Cr3 O14 P4 (P-1, #2) by r2SCAN+U (remark: the magnetic order is undecided) → total magnetic moment per formula unit 2.00 μB
N2 Sr2 Y1 (R-3m, #166) by DFT (r2SCAN) → total magnetic moment 0.00 μB/formula unit
Cu2Ni2TeO6 (C2/m) by r2SCAN+U → total spin moment 0.00 μB per formula unit
NaLiInGe (P-3m1) by DFT (r2SCAN) → magnetic moment per formula unit 0.00 μB
Ba1 Hg1 S2 (Pa-3, #205) by r2SCAN+rVV10 → net magnetic moment per f.u. 0.00 Bohr magnetons
Cl6 K1 Na1 Re1 (P-31c, #163) by r2SCAN+rVV10 → magnetic moment 0.00 μB per formula unit
PtNiCu2 (R3m) by optB88-vdW → net magnetic moment 0.36 μB/formula unit
P1 Se1 Ti2 (P-6m2, #187) by DFT (r2SCAN) → total magnetic moment 1.27 μB per formula unit
Co1 Ru3 Sc4 (I4/mmm, #139) by DFT (r2SCAN) → net moment 0.00 μB/formula unit
Y3GaSi (Pmc21) by DFT (r2SCAN) → net magnetic moment per f.u. 0.00 Bohr magnetons
Sr16Co7GeTe8O48 (P-1) by r2SCAN+U (remark: the magnetic order is undecided) → total spin moment 3.00 μB/formula unit
InCoO3 (P63/mmc) by DFT (PBE) (remark: another spin order may be lower) → total magnetic moment 1.68 μB per formula unit